First-principles data

r2SCAN+rVV10 predicts that Hf$_{3}$MnSe$_{8}$ in R-3m has a net magnetization of 0.26 μB per atom.